DFT results

Cu₂HgS₃SeSn (Cm, monoclinic) | HSE06 + SOC | hole effective mass along the heaviest direction: 1.2 m0 | m*_DOS,h: 1.0 m0 | effective density of states at the valence band edge at 300 K: 2.6e+19 per cm³